{"compound": "VPd3", "space_group": "Pm-3m", "system": "-1% biaxial strain in the (001) plane", "method": "DFT (r2SCAN)", "ρ_calc [g/cm³]": 10.62, "mean nearest-neighbor separation [Å]": 2.714, "distance from vanadium to the closest atom in its first coordination shell [Å]": 2.714, "distance from V to its farthest first-shell neighbor [Å]": 2.747}